Simulation summary

| Compound | Space group | Method | Result |
|---|---|---|---|
| zinc-blende boron phosphide | - | B3LYP | cell volume V (Z = 4) 94.96 Å³ |
| Li2InNpO6 | R3 | r2SCAN | cell volume V (hexagonal axes) 348.0 Å³; number of formula units Z 3 |
| orthorhombic Th₃Co₂Tl₂ | Cmmm | r2SCAN | cell volume V 335.2 Å³; number of formula units Z 2; volume per atom 23.94 Å³ |
| tetragonal AgIn₂AsSe₂ | I-4m2 | PET-OMat-S (machine-learned potential) | cell volume V (Z = 2) 350.9 Å³ |
| monoclinic As₄Te₃S₃ | Cm | r2SCAN+D3(BJ) | cell volume V 505.3 Å³; number of formula units Z 2; volume per atom 25.26 Å³ |
| monoclinic C₁₁H₁₄Cl₃NO₃ | P2₁ | r2SCAN+rVV10 | cell volume V 699.5 Å³; number of atoms in the cell 64 |
| Ta2Co | I4/mcm | PBEsol | cell volume V (12 atoms) 180.8 Å³ |
| rhombohedral BAlSb₂ | R3m | PET-MAD-S 1.6 (machine-learned potential) | cell volume V (hexagonal axes) 283.3 Å³; number of formula units Z 3; volume per atom 23.60 Å³ |
| half-Heusler HfRuSb | - | r2SCAN+SOC | cell volume V 247.9 Å³; number of formula units Z 4 |
| tetragonal CsNaMnTe₂ | I-4m2 | r2SCAN | cell volume V 359.5 Å³; number of atoms in the cell 10 |
| monoclinic AgZnGaTe₃ | Cm | HSE06 | cell volume V (12 atoms) 363.6 Å³; volume per atom 30.30 Å³ |
| trigonal NbC (niobium monocarbide) | P3m1 | PET-OMat-S (machine-learned potential) | cell volume V 86.41 Å³; number of formula units Z 3 |
| Cr3Si-type Nb₃Pt | - | r2SCAN | cell volume V 138.0 Å³; number of atoms in the cell 8 |
| Ag2In2TeSe3 | Fmm2 | MACE-MPA-0 (machine-learned potential) | cell volume V 977.3 Å³; number of atoms in the cell 32 |
| NiCo2S4 | Fd-3m | PBEsol | cell volume V 777.8 Å³; number of atoms in the cell 56; volume per atom 13.89 Å³ |
| cubic Mg₃Al | Pm-3m | PET-OMat-S (machine-learned potential) | cell volume V (Z = 1) 84.08 Å³ |